Simulation summary

C₁₈H₁₀S₂ (P2₁/c); r2SCAN+rVV10; energy above hull 144 meV/atom; cohesive energy 5.57 eV/atom; density 1.57 g/cm³
monoclinic indium monoselenide, selenium-site antimony; DD-RSH-CAM; transition level above valence band (+3/+1) 0.14 eV; transition level below conduction band (+3/+1) 1.54 eV; transition level above valence band (+1/-1) 0.42 eV; transition level below conduction band (+1/-1) 1.25 eV
strontium gadolinium bismuth oxide (Sr₂GdBiO₆) (P2₁/c), 300 K; DFT-r2SCAN; lattice thermal conductivity 3.2 W/(m K); isotopically pure lattice thermal conductivity 3.2 W/(m K); lattice thermal conductivity in 100 nm grains 2.3 W/(m K); lattice thermal diffusivity 1.4 mm²/s; isochoric heat capacity 2.31 MJ/(m³ K); heat capacity weighted anharmonic linewidth percent of frequency 3.1
Ag2HgSnTe4 (I-4); DFT-r2SCAN; energy of formation -0.2 eV/atom
barium hafnium oxide (Ba₄Hf₃O₁₀) (I4/mmm); DFT-r2SCAN; bulk modulus 143 GPa
Cu₂₁Si₂Ge (Immm); vdW-DF2 (remark: doubtful: it includes the strain energy of another functional's geometry); energy of mixing from Cu7Si and Cu7Ge in the Fm-3m structure -0.535 meV/atom
intermetallic Y₃Zn₂ (P4/mmm); DFT-r2SCAN; absorption of a small sphere in water (400 to 700 nm) 18 μm²/μm³; absorption of a small sphere in water (700 to 1350 nm) 7.1 μm²/μm³
zirconium titanium nitride (ZrTi₃N) (Pm3̄m); DFT-r2SCAN; highest mode slope 7.4 cm-1/GPa; highest mode Gruneisen parameter 2.20; least Gruneisen parameter of modes from 50 cm-1 0.8; bulk modulus 152 GPa
NaCuTiSe3 (P21/m); DFT-r2SCAN; quadrupole coupling size (Cu) 6.86 MHz; highest NQR line (Cu) 3.47 MHz; field gradient Vzz (Ti) -2.00 ×10²¹ V/m²; field gradient's asymmetry (Ti) 0.32; quadrupole coupling size (Ti) 11.9 MHz; highest NQR line (Ti) 2.53 MHz
GaMg₂PN₄ (Pmn2₁); DFT-r2SCAN; rms displacement at 298 K (P, a) 0.054 Å; rms displacement at 298 K (P, b) 0.051 Å; rms displacement at 298 K (P, c) 0.052 Å; rms displacement at 298 K (N, a) 0.066 Å; rms displacement at 298 K (N, b) 0.062 Å; rms displacement at 298 K (N, c) 0.065 Å
PdTeCl2 (P-1); r2SCAN+rVV10; calculated least direct gap with spin-orbit coupling 1.22 eV
Ca₃BN₃ (P4/mmm); r2SCAN with spin–orbit coupling (remark: The undoped crystal's own electrons and holes change the coefficient by 10 μV/K or more up to 10¹⁸ per cm³ at 900 K, and the second set's often at heavier doping and lower temperature too. Those values hang on the gap, and on giving electrons and holes the same relaxation time. r2SCAN usually makes a gap too narrow. HSE06 gives these bands a gap of 1.32 eV); undoped carriers of each sign (600 K) 1.5e+16 per cm³; undoped carriers of each sign (900 K) 4.7e+17 per cm³
intermetallic BaSr₂Al₄ (Immm); DFT-r2SCAN; volume 33 Å³/atom
1T'-MoTe₂(001)/cubic indium arsenide (110) junction; r2SCAN+rVV10 (remark: this method failed a lab check: work of separation); work of separation 0.253 J/m²
Rh₆LaSi₃Sb (P6̄m2); DFT-r2SCAN; mean Bader basin volume (La) 19.2 Å³; mean Bader basin volume (Rh) 17.1 Å³; mean Bader basin volume (Si) 12.2 Å³; mean Bader basin volume (Sb) 14.9 Å³
InTaP2O8 (C2/m); WC (remark: doubtful); mean electron mass 1.15 m_e